Simulation summary

According to r²SCAN+U, lanthanum uranium titanium oxide (LaUTiO<sub>6</sub>) in P-31c has a CBM effective mass of 9.40 m0. At the DFT-r2SCAN level, the (010) surface plane of La<sub>4</sub>NiSn<sub>8</sub> intermetallic in Pmm2 (La<sub>2</sub>Sn<sub>4</sub> termination above La<sub>2</sub>NiSn<sub>4</sub> and, on the other side, La<sub>2</sub>NiSn<sub>4</sub> termination above La<sub>2</sub>Sn<sub>4</sub>) shows an average surface energy of 1.05 J/m² and a mean direction-averaged surface stress (tensile positive) of 0.6 N/m. At the DFT-r2SCAN level, Ti<sub>2</sub>Cr<sub>3</sub>Mn intermetallic in R-3m shows a T<sub>N</sub> of 203 K, a mean-field ordering temperature of 243 K, a Curie–Weiss temperature of -173 K, a magnon bandwidth of 95 meV, a maximum magnon velocity of 47 km s⁻¹ and a lowest magnon velocity of 35 km s⁻¹. At the DFT-r2SCAN level, Sm<sub>2</sub>TcAl<sub>3</sub> intermetallic in P6<sub>3</sub>/mmc (remark: 4f moments left out) shows a magnetic moment per atom of 0.0 μB per atom. At the DFT-r2SCAN level, the (100) surface plane of MnPdGa<sub>4</sub> intermetallic in I4/mmm shows a surface energy σ of 1.0 J/m². According to DFT-r2SCAN, ordered Rb<sub>1.5</sub>K<sub>0.5</sub>SeO<sub>3</sub> in P-3m1 has a hole effective mass in the ab plane of 8.6 m0 and a c-axis hole mass m<sub>h</sub>,c of 5.6 m0. At the DFT-r2SCAN level, Mg3Hf2Zr2 in Cmmm shows an ω<sub>p</sub> of 3.46 eV, an rms band velocity at the Fermi level of 5.25 ×10⁵ m/s, a ρ·λ of 24.8 ×10⁻¹⁶ Ω m², a smallest intraband plasma frequency of 2.18 eV, a largest principal value of ω<sub>p</sub> of 4.10 eV and a figure of merit ρλ along the optimal transport axis of 17.7 ×10⁻¹⁶ Ω m². At the DFT-r2SCAN level, LaScGa<sub>6</sub> intermetallic in P4/mmm shows a La-site V<sub>zz</sub> of 4.84 ×10²¹ V/m², an EFG asymmetry parameter η at the La site of 0.00, a magnitude of e²qQ/h at the La site of 24.1 MHz, a highest-frequency La NQR line of 5.17 MHz, a Sc-site V<sub>zz</sub> of -1.70 ×10²¹ V/m² and an EFG asymmetry parameter η at the Sc site of 0.00. According to DFT-r2SCAN, a neutral vacancy on the Si sublattice (site 4 of 7) in tin silicide (Sn<sub>5</sub>Si<sub>7</sub>) in Pmm2 (supercell size: 24 atoms) (remark: doubtful) has a total magnetization of the cell of 0.111 μ_B and a maximum atom-resolved spin moment of 0.017 μ_B. At the DFT-r2SCAN level, MgPdZn<sub>11</sub> intermetallic in C2/m shows a nearest-neighbour spacing d(Zn–Zn) of 2.53 Å, a Pd–Zn nearest-neighbor distance of 2.57 Å and a Mg–Zn nearest-neighbor distance of 3.06 Å. According to DFT-HSE06, thallium manganese tin chloride (TlMnSn<sub>2</sub>Cl<sub>8</sub>) in P-1 has a computed E<sub>g</sub> of 1.4 eV. According to DFT-r2SCAN, Sn<sub>2</sub>Zr<sub>8</sub>C<sub>3</sub>N<sub>3</sub> in P-3m1 has a Zr–C nearest-neighbor distance of 2.25 Å, a Zr–N nearest-neighbor distance of 2.28 Å and a Zr–Sn nearest-neighbor distance of 3.08 Å. According to r²SCAN+rVV10, LiAgCdSiS4 in I-4 has an E<sub>form</sub> of -0.8 eV/atom. According to r²SCAN + spin-orbit coupling, electrons in BiGeTe3 in C2/m (remark: The undoped crystal's own electrons and holes change the coefficient by 10 μV/K or more up to 10²⁰ per cm³ at 300 K, up to 10²⁰ at 600 K and up to 10²⁰ at 900 K, and the second set's often at heavier doping and lower temperature too. Those values hang on the overlap, and on giving electrons and holes the same relaxation time. r2SCAN can close a real gap. HSE06 gives these bands no gap) has an absolute Seebeck coefficient S(T = 900 K) at doping level N = 1e+21 cm⁻³ of -55 μV K⁻¹. According to r²SCAN+U, bismuth manganese platinum oxide (BiMn<sub>2</sub>PtO<sub>8</sub>) in Cmmm has a Bi 6s orbital occupancy per atom of 1.1, an occupied Bi 6s band center relative to the Fermi level of -10.12 eV, a Bi 6p orbital occupancy per atom of 1.0, an occupied Bi 6p band center relative to the Fermi level of -5.85 eV, a Mn 3d orbital occupancy per atom of 4.8 and an occupied Mn 3d band center relative to the Fermi level of -4.73 eV. At the DFT-HSE06 level, H in an interstitial position in bismuth tin oxide (Bi<sub>12</sub>SnO<sub>20</sub>) in I23 shows a (+/-) CTL above the VBM of 3.02 eV and a (+/-) CTL below the CBM of 0.49 eV. At the DFT-r2SCAN level, hafnium tantalum nitride (HfTaN) in P3m1 shows an average Bader volume per Hf atom of 13.5 Å3, an average Bader volume per Ta atom of 18.4 Å3 and an average Bader volume per N atom of 10.9 Å3. According to DFT-HSE06, Al8P5Sb3 in Amm2 has an E<sub>form</sub> of -0.5 eV/atom. At the DFT-r2SCAN level, La<sub>2</sub>PdGa<sub>3</sub> intermetallic in Fmmm shows a nearest-neighbour spacing d(Ga–Ga) of 2.50 Å, a Pd–Ga nearest-neighbor distance of 2.59 Å and a La–Pd nearest-neighbor distance of 3.21 Å. According to PET-OMAD-S (machine-learned potential), TaNb3Au6 in Amm2 has a Voigt–Reuss–Hill shear modulus of 54.76 GPa, a Hill Young's modulus E<sub>H</sub> of 148.9 GPa, a frequency of the highest optical mode at Γ in the computed cell of 194.8 cm^-1, a mixing energy relative to Nb<sub>2</sub>Au<sub>3</sub> and Ta<sub>2</sub>Au<sub>3</sub> in the I4/mmm structure of -1.529 meV/atom, a Poisson's ratio (Hill) of 0.360 and a longitudinal acoustic velocity (polycrystalline average) of 3.940 km s⁻¹. According to DFT-r2SCAN, Ni<sub>2</sub>PdPt<sub>3</sub> intermetallic in P4/mmm has a density of states at the Fermi level with spin-orbit coupling of 0.86 per eV per atom. According to DFT-r2SCAN, Sc2CoPt in P4/mmm has a wavelength at the reflectance minimum of 550 nm and a dip reflectivity R<sub>dip</sub> of 42 %. According to DFT-r2SCAN, LiTiSn(PO4)3 in R3c has an average Bader volume per Li atom of 3.8 Å3, an average Bader volume per Ti atom of 6.9 Å3, an average Bader volume per Sn atom of 9.2 Å3, an average Bader volume per P atom of 2.8 Å3 and an average Bader volume per O atom of 16.2 Å3. According to evGW@r²SCAN, GeS<sub>2</sub> in P4<sub>1</sub>2<sub>1</sub>2 has a computed smallest valence-to-conduction band gap at the same k-point of 4.261 eV. According to DFT-r2SCAN, ordered Ba<sub>1.5</sub>Ca<sub>0.5</sub>GeO<sub>4</sub> in P-3m1 has a modulus of elasticity in shear of 46.8 GPa, a modulus of elasticity in tension of 118 GPa, a Poisson's ratio of 0.26, a mass per unit volume of 5.34 g cm⁻³, a bulk modulus −V(∂P/∂V) of 82.8 GPa and a universal anisotropic index of 0.43. According to r²SCAN+rVV10, C4H4Ag2O4S in P21/c has a S-site V<sub>zz</sub> of -19.1 ×10²¹ V/m², an EFG asymmetry parameter η at the S site of 0.74, a magnitude of e²qQ/h at the S site of 32.1 MHz and a highest-frequency S NQR line of 17.5 MHz. According to DFT-HSE06, HgCu<sub>8</sub>Ba<sub>7</sub>Si<sub>16</sub>O<sub>48</sub> in C2 has an E<sub>form</sub> of -2.5 eV/atom. According to r²SCAN + spin-orbit coupling, Cd<sub>2</sub>OS in Cm (remark: The undoped crystal's own electrons and holes change the coefficient by 10 μV/K or more up to 10¹⁸ per cm³ at 600 K and up to 10¹⁹ at 900 K, and the second set's often at heavier doping and lower temperature too. Those values, of which some even have their sign reversed, hang on the gap, and on giving electrons and holes the same relaxation time. r2SCAN usually makes a gap too narrow. HSE06 gives these bands a gap of 1.19 eV) has an intrinsic electrical conductivity in the most conductive direction divided by the relaxation time at 300 K of 6.2e-05 ×10¹⁸ per Ω m s, an intrinsic electrical conductivity in the most conductive direction divided by the relaxation time at 600 K of 0.036 ×10¹⁸ per Ω m s, an intrinsic electrical conductivity in the most conductive direction divided by the relaxation time at 900 K of 0.36 ×10¹⁸ per Ω m s, an undoped electrical conductivity over relaxation time along the second principal axis at 300 K of 4.5e-05 ×10¹⁸ per Ω m s, an undoped electrical conductivity over relaxation time along the second principal axis at 600 K of 0.028 ×10¹⁸ per Ω m s and an undoped electrical conductivity over relaxation time along the second principal axis at 900 K of 0.29 ×10¹⁸ per Ω m s. According to DFT-r2SCAN, lanthanum yttrium aluminum carbide (LaY<sub>2</sub>AlC) in P4/mmm (remark: metallic, and in good metals electrons carry most of the heat) has a bulk-to-shear modulus ratio of 1.31, a longitudinal sound velocity of 5.51 km s⁻¹, a transverse wave speed c<sub>T</sub> of 3.39 km s⁻¹, an average sound speed v<sub>avg</sub> of 3.74 km s⁻¹, a Debye temperature θ<sub>D</sub> of 380 K and a minimal lattice thermal conductivity (k<sub>min</sub>) of 0.80 W/mK. According to DFT-r2SCAN, yttrium scandium sulfide (Y<sub>2</sub>ScS<sub>3</sub>) in P-3m1 has an Y 4d orbital occupancy per atom of 2.2, a Sc 3d orbital occupancy per atom of 2.0, an occupied Sc 3d band center relative to the Fermi level of -3.40 eV, a S 3p orbital occupancy per atom of 4.7 and an occupied S 3p band center relative to the Fermi level of -5.61 eV. According to DFT-r2SCAN, yttrium nickel germanide (Y<sub>4</sub>NiGe<sub>8</sub>) in Pmm2 has a Fermi-level density of states of 0.31 per eV per atom. At the DFT-r2SCAN level, Li<sub>6</sub>Rb<sub>5</sub>B<sub>11</sub>O<sub>22</sub> in C2 shows a high-frequency relative permittivity of 2.37, an ionic dielectric constant of 4.46, a refractive index of 1.54, a birefringence Δn of 0.033, an optical reflectivity at photon energies below E<sub>g</sub> of 0.045 and a high-frequency polarizability α<sub>∞</sub> of 40.8 Å³ per formula unit.